Calculated properties

formula	space group	functional	result
Sr₂MgPd₂	Fdd2, orthorhombic	r²SCAN	average atomic basin volume of strontium from Bader analysis 21.5 Å^3; average atomic basin volume of magnesium from Bader analysis 13.9 Å^3; average atomic basin volume of palladium from Bader analysis 36.2 Å^3
TiMo₂Ge₆	C222, orthorhombic	r²SCAN	average atomic basin volume of titanium from Bader analysis 10.2 Å^3; average atomic basin volume of molybdenum from Bader analysis 15.5 Å^3; average atomic basin volume of germanium from Bader analysis 16.0 Å^3
SrLaAuTe₃	Cmcm, orthorhombic	r2SCAN+rVV10	average atomic basin volume of strontium from Bader analysis 20.8 Å^3; average atomic basin volume of lanthanum from Bader analysis 22.6 Å^3; average atomic basin volume of gold from Bader analysis 26.8 Å^3; average atomic basin volume of tellurium from Bader analysis 40.8 Å^3
CaMgHgF6	P42nm	r²SCAN	average atomic basin volume of calcium from Bader analysis 11.9 Å^3; average atomic basin volume of magnesium from Bader analysis 4.6 Å^3; average atomic basin volume of mercury from Bader analysis 18.5 Å^3; average atomic basin volume of fluorine from Bader analysis 15.6 Å^3
NaTlSr₂Br₆	R3, rhombohedral	r2SCAN+rVV10	average atomic basin volume of sodium from Bader analysis 10.1 Å^3; average atomic basin volume of thallium from Bader analysis 33.3 Å^3; average atomic basin volume of strontium from Bader analysis 19.7 Å^3; average atomic basin volume of bromine from Bader analysis 44.5 Å^3
NdPd₂As₂	I4/mmm, tetragonal	r²SCAN	average atomic basin volume of neodymium from Bader analysis 20.1 Å^3; average atomic basin volume of palladium from Bader analysis 18.2 Å^3; average atomic basin volume of arsenic from Bader analysis 19.5 Å^3
SrCaLa2Ir	P4/mmm	r²SCAN	average atomic basin volume of strontium from Bader analysis 36.4 Å^3; average atomic basin volume of calcium from Bader analysis 19.3 Å^3; average atomic basin volume of lanthanum from Bader analysis 43.3 Å^3; average atomic basin volume of iridium from Bader analysis 47.7 Å^3
Ba₆SbS₄	Cmcm, orthorhombic	r2SCAN+rVV10	average atomic basin volume of barium from Bader analysis 30.7 Å^3; average atomic basin volume of antimony from Bader analysis 59.4 Å^3; average atomic basin volume of sulfur from Bader analysis 37.6 Å^3
Fr5AgO2Se	P4/mmm	r2SCAN+rVV10	average atomic basin volume of francium from Bader analysis 42.4 Å^3; average atomic basin volume of silver from Bader analysis 33.8 Å^3; average atomic basin volume of oxygen from Bader analysis 16.2 Å^3; average atomic basin volume of selenium from Bader analysis 52.0 Å^3
UIr	Cmcm, orthorhombic	r²SCAN	average atomic basin volume of uranium from Bader analysis 19.6 Å^3; average atomic basin volume of iridium from Bader analysis 22.8 Å^3
TiNbMn₄	R3m, rhombohedral	r²SCAN	average atomic basin volume of titanium from Bader analysis 10.9 Å^3; average atomic basin volume of niobium from Bader analysis 16.4 Å^3; average atomic basin volume of manganese from Bader analysis 14.3 Å^3
CuSn(BO₃)₂	P1̄, triclinic	r2SCAN+U	average atomic basin volume of copper from Bader analysis 9.2 Å^3; average atomic basin volume of tin from Bader analysis 9.7 Å^3; average atomic basin volume of boron from Bader analysis 1.5 Å^3; average atomic basin volume of oxygen from Bader analysis 12.5 Å^3
Sr₃Pd₃Zn	C2/m, monoclinic	r²SCAN	average atomic basin volume of strontium from Bader analysis 20.8 Å^3; average atomic basin volume of palladium from Bader analysis 32.0 Å^3; average atomic basin volume of zinc from Bader analysis 18.8 Å^3
Ba2MgMoO6	Fm-3m	r²SCAN	average atomic basin volume of barium from Bader analysis 21.0 Å^3; average atomic basin volume of magnesium from Bader analysis 4.7 Å^3; average atomic basin volume of molybdenum from Bader analysis 8.3 Å^3; average atomic basin volume of oxygen from Bader analysis 13.0 Å^3
AgTi₃Te₆	R3̄, rhombohedral	r2SCAN+rVV10	average atomic basin volume of silver from Bader analysis 19.2 Å^3; average atomic basin volume of titanium from Bader analysis 11.2 Å^3; average atomic basin volume of tellurium from Bader analysis 35.5 Å^3
CaMg5Au6	P2/m	r²SCAN	average atomic basin volume of calcium from Bader analysis 12.2 Å^3; average atomic basin volume of magnesium from Bader analysis 6.0 Å^3; average atomic basin volume of gold from Bader analysis 30.1 Å^3
PdCu₄Al₂	I4/mmm, tetragonal	r²SCAN	average atomic basin volume of palladium from Bader analysis 21.7 Å^3; average atomic basin volume of copper from Bader analysis 13.2 Å^3; average atomic basin volume of aluminum from Bader analysis 6.9 Å^3
K₄AuICl₂	P2/m, monoclinic	r2SCAN+rVV10	average atomic basin volume of potassium from Bader analysis 21.9 Å^3; average atomic basin volume of gold from Bader analysis 51.2 Å^3; average atomic basin volume of iodine from Bader analysis 56.7 Å^3; average atomic basin volume of chlorine from Bader analysis 40.6 Å^3
Pd2Ag2AuIn2	C2/m	r²SCAN	average atomic basin volume of palladium from Bader analysis 17.3 Å^3; average atomic basin volume of silver from Bader analysis 16.9 Å^3; average atomic basin volume of gold from Bader analysis 21.7 Å^3; average atomic basin volume of indium from Bader analysis 17.1 Å^3
IrCuSn₄	I4/mcm, tetragonal	r²SCAN	average atomic basin volume of iridium from Bader analysis 21.8 Å^3; average atomic basin volume of copper from Bader analysis 14.2 Å^3; average atomic basin volume of tin from Bader analysis 21.6 Å^3
GaPTeSe3	P1	r2SCAN+rVV10	average atomic basin volume of gallium from Bader analysis 15.6 Å^3; average atomic basin volume of phosphorus from Bader analysis 16.3 Å^3; average atomic basin volume of tellurium from Bader analysis 37.8 Å^3; average atomic basin volume of selenium from Bader analysis 32.0 Å^3
LaRhIrP₂	P4/nmm, tetragonal	r²SCAN	average atomic basin volume of lanthanum from Bader analysis 19.2 Å^3; average atomic basin volume of rhodium from Bader analysis 17.3 Å^3; average atomic basin volume of iridium from Bader analysis 18.5 Å^3; average atomic basin volume of phosphorus from Bader analysis 15.2 Å^3
ScInSnI₆	P312, trigonal	r2SCAN+rVV10	average atomic basin volume of scandium from Bader analysis 11.6 Å^3; average atomic basin volume of indium from Bader analysis 31.4 Å^3; average atomic basin volume of tin from Bader analysis 24.7 Å^3; average atomic basin volume of iodine from Bader analysis 50.1 Å^3
HfZr₂PdCu₂Al₃	Amm2, orthorhombic	r²SCAN	average atomic basin volume of hafnium from Bader analysis 15.3 Å^3; average atomic basin volume of zirconium from Bader analysis 15.0 Å^3; average atomic basin volume of palladium from Bader analysis 28.5 Å^3; average atomic basin volume of copper from Bader analysis 22.5 Å^3; average atomic basin volume of aluminum from Bader analysis 10.7 Å^3